{"formula": "BeGeN2", "sg": "Pna21", "case": "N vacancy, site 4a at 0.07 0.12 0.37", "xc": "DD-RSH-CAM", "remark": "further charges may be stable", "transition level above valence band (+1/0) [eV]": 3.71, "transition level below conduction band (+1/0) [eV]": 1.96, "transition level above valence band (0/-1) [eV]": 4.36, "transition level below conduction band (0/-1) [eV]": 1.31}
{"formula": "Ba2SrZn3F12 (barium strontium zinc fluoride)", "sg": "No. 166", "xc": "DFT-r2SCAN", "energy above hull [meV/atom]": 70, "cohesive energy [eV/atom]": 4.51, "density [g/cm³]": 4.99}
{"formula": "VxTi1−xO2 (x = 0.25)", "sg": "No. 62", "case": "random substitutional alloy", "xc": "r²SCAN+U", "volume [Å³ per atom]": 11.3}
{"formula": "intermetallic Hf3Nb3Sn2", "sg": "No. 148", "case": "SL with (m, n) = (2, 2)", "xc": "r²SCAN+D3(BJ)-ATM", "volume [Å³ per atom]": 19.9}
{"formula": "Mg5PdSn", "sg": "P4/mmm", "xc": "rev-vdW-DF2", "theoretical band gap [eV]": 0.00}
{"formula": "Ga4AlAs4Sb", "sg": "R3m", "xc": "DFT-PBEsol", "remark": "without LO-TO splitting", "highest zone-center phonon [cm⁻¹]": 361}
{"formula": "CsMgH3 (cesium magnesium hydride)", "sg": "No. 166", "case": "(10-11) face, top layer half a plane of CsH, then Cs", "xc": "DFT-r2SCAN", "tensile surface stress averaged over directions [N/m]": 0.2}
{"formula": "C10H8FNO2S", "sg": "P-1", "xc": "r²SCAN+rVV10", "electron effective mass [electron masses]": 6.80}